Calculated properties

TiCo4Al3 (space group #123), (110) biaxial strain, ε = -2.4%; PET-OMat-S (machine-learned potential); volume 11.6 Å³ per atom
orthorhombic LiMgN; DFT (r2SCAN); rms displacement at 298 K (N, a) 0.074 Å; rms displacement at 298 K (N, b) 0.069 Å; rms displacement at 298 K (N, c) 0.072 Å
CaAg2Ga (space group #62); DFT (r2SCAN); width of hyperbolic range 0.00 eV; mean interband ε2 from 800 to 2500 nm 42
Cs3Li2UBr9 (space group #164); r2SCAN+U; hole mass (in the ab plane) 3.9 m_e; hole mass (along c) 11 m_e
TaV2Ge6 (space group #21); DFT (r2SCAN); log moment slope with log volume 6.67; hydrostatic bulk modulus 148 GPa
CuInW2O8 (space group C2/c), F on O's site, site 8f at 0.13 0.32 0.1; r2SCAN with HSE06 band edges; transition level above valence band (+1/0) 1.21 eV; transition level below conduction band (+1/0) 0.47 eV
V5MnRu2 (space group #139); DFT (r2SCAN); colour CIELAB (L*) 83; colour CIELAB (a*) 0.00; colour CIELAB (b*) 2; colour CIELAB (C*) 2
K3AuSe2 (space group #167), conduction electrons; HSE06 + spin-orbit coupling; highest power factor over relaxation time (300 K) 3.6 ×10¹⁰ W/(m K² s); highest power factor over relaxation time (600 K) 9.8 ×10¹⁰ W/(m K² s); highest power factor over relaxation time (900 K) 17 ×10¹⁰ W/(m K² s)
K(IF5)2(HF2) (space group I4/mcm); DFT (r2SCAN); field gradient Vzz (K) 1.26 ×10²¹ V/m²; field gradient's asymmetry (K) 0.00; quadrupole coupling size (K) 1.83 MHz; highest NQR line (K) 0.917 MHz; field gradient Vzz (H) 0.86 ×10²¹ V/m²; field gradient's asymmetry (H) 0.00
Ni8GaSi2 (space group #12); DFT (r2SCAN); resistivity times mean free path along worst axis 10.2 ×10⁻¹⁶ Ω m²
(11-20)-oriented TiSi2C3 surface (space group #156), thickness t = 9.4 Å; DFT (r2SCAN); surface ionization energy 4.75 eV
ZnIn4P4S (space group R3m), (11-20) surface; DFT (r2SCAN); surface energy 0.65 J/m²
Hg3CdS4 (space group #121), In_Cd center; hybrid DFT (HSE06); transition level above valence band (+1/0) 0.82 eV; transition level below conduction band (+1/0) 0.00 eV
RbTlHgBr4 (space group #11); hybrid DFT (HSE06); calculated least direct gap 3.65 eV; calculated band gap with spin-orbit coupling 3.48 eV; calculated least direct gap with spin-orbit coupling 3.50 eV
Mg2Cd3Se5 (space group I-4m2); r2SCAN and r2SCAN+rVV10 (remark: signs depend on the cell's orientation); electrons' part of the Pockels coefficient (r51) 2.08 pm/V; electrons' part of the Pockels coefficient (r13) 2.06 pm/V
Ag2Sn3 (space group #164); DFT (PBEsol); energy of formation 0.04 eV per atom